PdNi7Si8 (Cm, monoclinic) was studied in DFT-PBEsol, where its cell volume equals 389.8 Å³ and its number of formula units Z equals 2.